Calculated properties

Crystal  Space group  Case  Theory  Remark  Result
TiP2O6F2  P-3m1  -  r²SCAN+rVV10  -  energy above the convex hull 0.0 meV atom⁻¹; cohesive energy (E_coh) 5.63 eV/atom; density 2.95 g cm⁻³
BiZrO4  P-1  electron carriers  r²SCAN + SOC  -  Seebeck coefficient S at T = 600 K and doping concentration 1e+18 cm⁻³ -602 μV/K; Seebeck coefficient S at T = 600 K and doping concentration 1e+19 cm⁻³ -404 μV/K; Seebeck coefficient S at T = 600 K and doping concentration 1e+20 cm⁻³ -213 μV/K; Seebeck coefficient S at T = 600 K and doping concentration 1e+21 cm⁻³ -60 μV/K
Ga8Te3Se5  P3m1  +4.5% biaxial strain in the (0001) plane, other dimensions held  r²SCAN+D3(BJ)  -  calculated energy band gap 0.23 eV
Al4Se3STe2  Cm  -  MS0  -  average volume per atom 28.6 Å³ per atom
(100) CaPdMnGe2 surface  I-4m2  8.3 Å film  DFT-LDA  -  electron work function 4.17 eV
Cs2KIF8  I-4m2  -  r²SCAN shifted to the HSE06 gap + SOC  -  static refractive index n(0) 1.62; high-frequency relative permittivity 2.64; refractive index n (λ = 589 nm) 1.66; Δn(λ → ∞) 0.001; birefringence at 589 nm 0.001; Vd 27
MgHfIrPd  F-43m  -  DFT (r2SCAN)  -  formation energy from the elements -0.82 eV/atom
RaLaCuS3  Cmcm  -  r²SCAN+rVV10  -  conduction-band effective mass along a 0.41 m₀; electron mass parallel to the b-axis 0.74 m₀; effective electron mass in the c direction 0.99 m₀
(010) Cu2SiS3 surface  Cmc21  outermost layer Cu2SiS3, subsurface Cu2SiS3  DFT (r2SCAN)  -  outward relaxation of surface S atoms relative to the slab center 0.11 Å; outward relaxation of surface Si atoms relative to the slab center -0.74 Å; outward relaxation of surface Cu atoms relative to the slab center -0.61 Å
CaBi2O4  C2/c  -  hybrid DFT (HSE06)  -  calculated direct band gap 3.72 eV
Bi2O2S  Pnnm  -  r²SCAN + SOC  The undoped crystal's own electrons and holes change the coefficient by 10 μV/K or more up to 10¹⁸ per cm³ at 900 K, and the second set's often at heavier doping and lower temperature too. Those values hang on the gap, and on giving electrons and holes the same relaxation time. r2SCAN usually makes a gap too narrow. HSE06 gives these bands a gap of 1.25 eV  S (undoped, τ ∝ 1/DOS, 600 K) -754 μV/K; S (undoped, τ ∝ 1/DOS, 900 K) -490 μV/K
LiBeP  P4/nmm  -  HSE06 + SOC  -  intrinsic a-axis conductivity normalised by the relaxation time τ at 900 K 0.00023 ×10¹⁸ per Ω m s; ratio of c-axis electrical conductivity to relaxation time at 900 K without doping 5.3e-05 ×10¹⁸ per Ω m s
LiSb3O8  P21/c  -  hybrid DFT (HSE06)  -  high-frequency relative permittivity 3.80; refractive index (RI) 1.95; linear birefringence 0.084; reflectivity below the band gap 0.103; electronic polarizability αe 15.6 Å³ per formula unit
MgBeO2  Pna21  substitutional Cl impurity at the O site (ClO), site 4a at 0.11 0.15 0.43  hybrid DFT (HSE06)  -  (+/0) donor level above the valence band 6.43 eV; (+/0) donor level below the conduction band 0.12 eV
silicon dioxide (SiO2)  I-42d  O 1s core electrons  hybrid DFT (HSE06)  -  binding energy relative to the valence band maximum 527.89 eV
La5PdCu2  I4/mcm  -  DFT (r2SCAN)  -  lanthanum 5d occupation number per atom 2.3; barycentre of the filled part of the La 5d band referenced to the Fermi energy -1.47 eV; lanthanum 4f occupation number per atom 0.1; barycentre of the filled part of the La 4f band referenced to the Fermi energy -1.37 eV; palladium 4d occupation number per atom 9.2; barycentre of the filled part of the Pd 4d band referenced to the Fermi energy -3.33 eV